Calculated properties

rhombohedral intermetallic La₃Pt₄ (R-3)
functional: r2SCAN+D4
cell volume V (hexagonal axes): 969.8 Å³
number of atoms in the cell: 42

CoNiPd4 (C2/m)
functional: r2SCAN
volume of the conventional unit cell: 166.7 Å³
number of atoms in the cell: 12

rhombohedral UV(BO₃)₂ (R-3)
functional: r2SCAN+U
volume of the conventional unit cell (hexagonal axes, Z = 3): 332.4 Å³

rhombohedral hafnium vanadium carbide (HfV₂C₂) (R-3m)
functional: PBEsol
cell volume V (hexagonal axes, Z = 3): 170.5 Å³